## Hf1 Zn3 [R3̄m, #166]
r2SCAN results
E_hull: 17 meV/atom
cohesive energy: 2.92 eV atom⁻¹
density of states at the Fermi level: 0.38 per eV per atom
unenhanced Sommerfeld coefficient γ: 3.60 mJ/(mol K²)
crystal density: 9.87 g cm⁻³
formation energy per atom including spin-orbit coupling: -0.223 eV atom⁻¹

## Bi2 Ir1 O6 [P4₂/mnm, #136]
r2SCAN results
E_hull: 57 meV/atom
cohesive energy: 4.20 eV atom⁻¹
density of states at the Fermi level: 0.17 per eV per atom
unenhanced Sommerfeld coefficient γ: 3.69 mJ/(mol K²)
crystal density: 9.25 g cm⁻³
formation energy per atom including spin-orbit coupling: -0.913 eV atom⁻¹

## Cr1 Ga1 Mn2 [P4/mmm, #123]
r2SCAN results
E_hull: 50 meV/atom
cohesive energy: 3.30 eV atom⁻¹
density of states at the Fermi level: 0.52 per eV per atom
unenhanced Sommerfeld coefficient γ: 4.92 mJ/(mol K²)
crystal density: 6.63 g cm⁻³

## S8 V1 W1 Zr2 [Pmm2, #25]
PBEsol+DMFT results
linear specific heat coefficient γ: 50.16 mJ/(mol K²)

## TaNi14In [P4/mmm]
r2SCAN results
E_hull: 65 meV/atom
cohesive energy: 4.77 eV atom⁻¹
density of states at the Fermi level: 0.99 per eV per atom
unenhanced Sommerfeld coefficient γ: 37.4 mJ/(mol K²)
crystal density: 10.15 g cm⁻³
formation energy per atom including spin-orbit coupling: -0.057 eV atom⁻¹

## Li3 Mn1 O12 Sb4 [P1, #1]
r2SCAN+U results
E_hull: 74 meV/atom
density of states at the Fermi level: 0.07 per eV per atom
unenhanced Sommerfeld coefficient γ: 3.2 mJ/(mol K²)
crystal density: 5.71 g cm⁻³
formation energy per atom including spin-orbit coupling: -1.823 eV atom⁻¹

## Mn1 Pt3 Sc2 Si4 [P4̄m2, #115]
r2SCAN results
E_hull: 19 meV/atom
cohesive energy: 5.66 eV atom⁻¹
density of states at the Fermi level: 0.34 per eV per atom
unenhanced Sommerfeld coefficient γ: 8.0 mJ/(mol K²)
crystal density: 8.73 g cm⁻³
formation energy per atom including spin-orbit coupling: -0.956 eV atom⁻¹

## Al1 Ga14 In1 [Amm2, #38]
r2SCAN results
E_hull: 141 meV/atom
cohesive energy: 2.72 eV atom⁻¹
density of states at the Fermi level: 0.35 per eV per atom
unenhanced Sommerfeld coefficient γ: 13.4 mJ/(mol K²)
crystal density: 6.35 g cm⁻³

## full-Heusler Fe₂NbGa
r2SCAN results
E_hull: 91 meV/atom
cohesive energy: 4.79 eV atom⁻¹
density of states at the Fermi level: 0.39 per eV per atom
unenhanced Sommerfeld coefficient γ: 3.68 mJ/(mol K²)
crystal density: 8.42 g cm⁻³

## Co1 Ta2 [I4/mcm, #140]
PBEsol+DMFT results
linear specific heat coefficient γ: 6.054 mJ/(mol K²)

## Hf1 Mn1 Pt6 [P4/mmm, #123]
r2SCAN results
E_hull: 0.0 meV/atom
cohesive energy: 6.30 eV atom⁻¹
density of states at the Fermi level: 0.68 per eV per atom
unenhanced Sommerfeld coefficient γ: 12.72 mJ/(mol K²)
crystal density: 18.75 g cm⁻³
formation energy per atom including spin-orbit coupling: -0.818 eV atom⁻¹

## Ti4MoCu [P4/mmm]
r2SCAN results
E_hull: 81 meV/atom
cohesive energy: 4.73 eV atom⁻¹
density of states at the Fermi level: 1.29 per eV per atom
unenhanced Sommerfeld coefficient γ: 18.30 mJ/(mol K²)
crystal density: 6.18 g cm⁻³